Compound, Symmetry, System, Method, Remark, Result, experiment
defect chalcopyrite zinc thiogallate, "I4̄, #82", "S self-interstitial, in the growth regime where the defect forms most readily", r2SCAN with HSE06 band edges, -, formation energy with Fermi level at valence band top (charge -1) 6.02 eV; formation energy with Fermi level at valence band top (charge -2) 8.76 eV, -
PtPdGe₂, "Pmc2₁, #26", -, r²SCAN, -, mean interband ε2 from 800 to 2500 nm 31, -
SrP₃N₆H, "P2₁/c, #14", -, r²SCAN, -, mean Bader charge (Sr) 1.64 e; mean Bader charge (P) 3.65 e; mean Bader charge (N) -2.18 e; mean Bader charge (H) 0.47 e, -
InScMnF₆, "P312, #149", -, r2SCAN+U shifted to the HSE06 gap, -, onset of direct absorption at 1 per μm 5.14 eV; calculated onset above band gap 0.36 eV; onset of direct absorption at 10 per μm 5.19 eV; direct absorption at 589 nm 0.00 per μm; efficiency of an ideal solar cell 0.5 μm thick by direct absorption 0.0 %, -
Mg2Y3Sc, P4/mmm, "(101) surface, 13.9 Å film", v2-sregTM, -, calculated band gap 0.00 eV, -
C14H12Cl2OS, P1, -, r2SCAN+rVV10, -, nearest neighbours (C–H) 1.08 Å; nearest neighbours (C–C) 1.39 Å; nearest neighbours (O–S) 1.49 Å; nearest neighbours (C–Cl) 1.74 Å, -
amorphous Be2In2O5 on GaN, -, -, r2SCAN with hybrid band edges, a learned potential made the glass; this method failed a lab check: barrier for electrons, electron barrier -0.608 eV, -
NiAs-type iron monoantimonide, -, -, r²SCAN, -, states at the Fermi level per eV per atom of its element (Fe 3d) 0.71; states at the Fermi level per eV per atom of its element (Sb 5s) 0.031; states at the Fermi level per eV per atom of its element (Sb 5p) 0.19, -
Y₁₁La, "P6/mmm, #191", -, r²SCAN, -, "electrons per atom (filled shells, La 5d) 2.3; band centre from the Fermi level (filled shells, La 5d) -0.94 eV; electrons per atom (filled shells, La 4f) 0.1; band centre from the Fermi level (filled shells, La 4f) -0.47 eV; electrons per atom (filled shells, Y 4d) 2.0; band centre from the Fermi level (filled shells, Y 4d) -0.88 eV", -
GaAlP2, I-42d, at 600 K, r²SCAN, -, lattice thermal conductivity 20 W/(m K); isotopically pure lattice thermal conductivity 20 W/(m K); lattice thermal conductivity in 100 nm grains 7.2 W/(m K); lattice thermal diffusivity 10 mm²/s; isochoric heat capacity 1.94 MJ/(m³ K); heat capacity weighted anharmonic linewidth percent of frequency 1.1, -
Y₃CSb, "P4/mbm, #127", -, r²SCAN, -, states at Fermi level with spin-orbit coupling 0.72 per eV per atom, -
As₂TeSe₂, "R3̄m, #166", conduction electrons, r2SCAN + spin-orbit coupling, "The undoped crystal's own electrons and holes change the coefficient by 10 μV/K or more up to 10¹⁹ per cm³ at 600 K and up to 10¹⁹ at 900 K, and the second set's often at heavier doping and lower temperature too. Those values hang on the gap, and on giving electrons and holes the same relaxation time. r2SCAN usually makes a gap too narrow. HSE06 gives these bands a gap of 0.52 eV", highest power factor over relaxation time (300 K) 15 ×10¹⁰ W/(m K² s); highest power factor over relaxation time (600 K) 44 ×10¹⁰ W/(m K² s); highest power factor over relaxation time (900 K) 86 ×10¹⁰ W/(m K² s), -
hafnium titanate (HfTiO₄), "Cmmm, #65", positive charge carriers (holes), r2SCAN + spin-orbit coupling, -, Seebeck coefficient at 300 K (doping 1e+18 per cm³) 584 μV/K; Seebeck coefficient at 300 K (doping 1e+19 per cm³) 386 μV/K; Seebeck coefficient at 300 K (doping 1e+20 per cm³) 196 μV/K; Seebeck coefficient at 300 K (doping 1e+21 per cm³) 58 μV/K, -
ZnCuIrTi, "I4̄m2, #119", -, r²SCAN, -, permittivity at 633 nm (ε1) 4.7; permittivity at 633 nm (ε2) 27, -
Pd₂S, "I4₁/amd, #141", -, r2SCAN+rVV10, -, density 8.22 g/cm³; energy above competing phases 49 meV/atom; cohesive energy 4.28 eV/atom; states at Fermi level 0.25 per eV per atom, -
In₂Rh₂Ba, "I4/mmm, #139", -, r²SCAN, -, mean interband ε2 from 800 to 2500 nm 44, -
Al₃PtLa₂, "P6₃/mmc, #194", -, r²SCAN, -, unscreened plasma energy of free electrons 3.44 eV; least unscreened plasma energy over polarisations 3.09 eV; lowest plasmon 12.75 eV; sunlight absorbed by an opaque piece 41 %; daylight through a 10 nm film 18 %; width of hyperbolic range 0.00 eV, -
Cd₂OTe, "P3m1, #156", 1 GPa, r2SCAN+D3(BJ), -, density of states within about 0.2 eV of the Fermi level 0.214 states/eV per atom; mean Fermi velocity 4.117 10⁵ m/s, -
UK₂Br₄F₂, "C2/m, #12", -, r2SCAN+U, -, energy of formation -2.43 eV/atom, -
Al₃CuAs₂Se₂, "P4̄m2, #115", -, PET-OMat-S (machine-learned potential), -, elastic constant C44 44.24 GPa; Poisson's ratio (Hill average) 0.278; longitudinal speed of sound in a polycrystal 5.189 km/s; transverse speed of sound in a polycrystal 2.878 km/s; elastic Debye temperature 336.4 K, -
VKCs₂I₆, "Fm3̄m, #225", -, MS2, "doubtful: the average over energy may be far from the value at the Fermi level itself, and can even change the other way", density of states within about 0.2 eV of the Fermi level 0.802 states/eV per atom, -
ZrPdF₆, "R3̄, #148", -, r²SCAN, -, mean Bader charge (Pd) 1.42 e; mean Bader charge (Zr) 2.89 e; mean Bader charge (F) -0.72 e, -
Ca2Cu3In, Fmmm, -, r²SCAN, -, field gradient Vzz (In) 12.2 ×10²¹ V/m²; field gradient's asymmetry (In) 0.11; quadrupole coupling size (In) 229 MHz; highest NQR line (In) 38.1 MHz, -
GaIn₄P₄As, "I4̄m2, #119", 1 GPa, GFN1-xTB (tight binding), without LO-TO splitting, top optical phonon 370 cm-1, -
Ti2NbNi2Zn2, R-3m, -, r²SCAN, -, reflectance (450 nm) 52 %; reflectance (550 nm) 52 %; reflectance (633 nm) 51 %; reflectance (650 nm) 51 %, -
alpha-aluminum oxide, "R3̄c, #167", -, PBE+D3, -, isotropic shear modulus 153 GPa; isotropic Young's modulus 378 GPa; isotropic Poisson's ratio 0.236; elastic constant C11 464 GPa; elastic constant C12 153 GPa; elastic constant C13 113 GPa, "shear modulus = 163 GPa (trigonal, polycrystal, 293 K), Young's modulus = 380 GPa (FP fiber), Poisson's ratio = 0.26 (FP alumina fibre), C11 = 496.5 GPa (corundum), C12 = 160 GPa (sapphire, 293 K), C13 = 110.9 GPa (single crystal, 300 K)"
Zn₂Co₂B, "P4/mbm, #127", -, r²SCAN, -, quadrupole coupling size (Zn) 20.5 MHz; highest NQR line (Zn) 5.61 MHz; field gradient Vzz (B) 2.25 ×10²¹ V/m²; field gradient's asymmetry (B) 0.00; quadrupole coupling size (B) 2.21 MHz; highest NQR line (B) 1.10 MHz, -
InHfY, "P4/nmm, #129", -, r²SCAN, -, mean Bader charge (Y) 1.57 e; mean Bader charge (Hf) 0.37 e; mean Bader charge (In) -1.94 e, -
AlCa₈, "I4/mmm, #139", -, r²SCAN, -, volume 37.6 Å³/atom, -
K6Si2O7, P21/c, at 300 K, r²SCAN, -, frequency below which heat is carried in 100 nm grains (50%) 56 cm-1; frequency below which heat is carried in 100 nm grains (90%) 223 cm-1, -
hexagonal ytterbium manganite, "P6₃cm, #185", -, r2SCAN+U shifted to the HSE06 gap, -, calculated onset above band gap 0.04 eV; onset of direct absorption at 10 per μm 3.17 eV; direct absorption at 589 nm 0.00 per μm; efficiency of an ideal solar cell 0.5 μm thick by direct absorption 9.5 %, -
Ga₇AgEu₂, "P4̄m2, #115", -, r²SCAN, -, states at the Fermi level per eV per atom of its element (Eu 5d) 0.27; states at the Fermi level per eV per atom of its element (Eu 4f) 0.55; states at the Fermi level per eV per atom of its element (Ag 4d) 0.061; states at the Fermi level per eV per atom of its element (Ga 4s) 0.027; states at the Fermi level per eV per atom of its element (Ga 4p) 0.19, -